Calculated properties

Cs5AsSe4Cl2 (space group Amm2) was studied in r2SCAN+rVV10, where its unit cell volume equals 988.8 Å³ and its number of formula units Z equals 2. Zn4SeSTe2 (space group C2) was studied in GGA-PBEsol, where its unit cell volume (16 atoms) equals 386.0 Å³. Sr3Al (space group P4/mmm) was studied in LDA, where its unit-cell volume (4 atoms) equals 149.6 Å³. Hf4ON4 (space group I4/m) was studied in r²SCAN, where its volume of the conventional unit cell equals 220.3 Å³ and its number of atoms in the cell equals 18. Ag3HfF7 (space group Cm) was studied in GGA-PBEsol, where its cell volume equals 315.0 Å³, its number of formula units Z equals 2 and its volume per atom equals 14.32 Å³. La6Si7Br3 (space group Pmmn) was studied in r²SCAN, where its volume of the conventional unit cell (Z = 2) equals 840.6 Å³. Within PET-MAD-S 1.6+D3(BJ) (machine-learned potential), TlGaGe2Te2 (space group R3m) is found to have a cell volume V (hexagonal axes) of 533.0 Å³ and a number of atoms in the cell of 18. Within r2SCANh, LiCuS (space group Pnma) is found to have a volume of the conventional unit cell of 163.7 Å³ and a number of atoms in the cell of 12. Within r²SCAN, Ba2PdO4 (space group I4/mmm) is found to have a cell volume V (Z = 2) of 218.0 Å³. Within HSE06, Ca2CdNSb (space group P4/mmm) is found to have a conventional cell volume of 107.7 Å³, a number of formula units Z of 1 and a volume per atom of 21.53 Å³. CdZn3Te2S2 (space group Amm2) was studied in rev-vdW-DF2, where its conventional cell volume equals 414.7 Å³ and its number of atoms in the cell equals 16. InGaPAs (space group R3m) was studied in PET-OMAD-S (machine-learned potential), where its unit cell volume (hexagonal axes) equals 288.9 Å³ and its number of formula units Z equals 3. TaMoN2Br2 (space group P-6m2) was studied in PBE+D3(BJ), where its unit-cell volume equals 92.72 Å³ and its number of formula units Z equals 1. Pb2Sn2HgS5 (space group Cm) was studied in r²SCAN, where its unit cell volume (Z = 2) equals 517.2 Å³. Ta2HfGe3C6 (space group P3m1) was studied in HISS, where its unit-cell volume equals 158.4 Å³ and its number of atoms in the cell equals 12. K2MgFeCl6 (space group C2/m) was studied in r2SCAN+U, where its unit-cell volume equals 481.2 Å³ and its number of formula units Z equals 2. Within SevenNet-l3i5 (machine-learned potential), Na2TaNbO6 (space group R3) is found to have a unit-cell volume (hexagonal axes) of 402.0 Å³, a number of atoms in the cell of 30 and a volume per atom of 13.40 Å³. Within r²SCAN, hexagonal YGaO3 (space group P6_3cm) is found to have a unit cell volume (30 atoms) of 369.9 Å³ and a volume per atom of 12.33 Å³. Within LDA, Pb5ZnS4Se2 (space group Amm2) is found to have a unit cell volume (24 atoms) of 589.2 Å³. Within r2SCAN+rVV10, Ba5Al4Si4H6 (space group R3m) is found to have a volume of the conventional unit cell (hexagonal axes, 57 atoms) of 1178 Å³. Within r²SCAN, SrLa4N5 (space group Immm) is found to have a unit cell volume of 371.4 Å³ and a number of atoms in the cell of 20. Ca3Cu4Si2 (space group Cmmm) was studied in GGA-PBEsol, where its unit cell volume (Z = 2) equals 347.0 Å³. Within GGA-PBEsol, HgCd3S2Se2 (space group Pmm2) is found to have a unit cell volume of 212.3 Å³, a number of formula units Z of 1 and a volume per atom of 26.53 Å³. Within SevenNet-0+D3(BJ) (machine-learned potential), NaLiZnS2 (space group P3m1) is found to have a volume of the unit cell of 87.90 Å³, a number of atoms in the cell of 5 and a volume per atom of 17.58 Å³.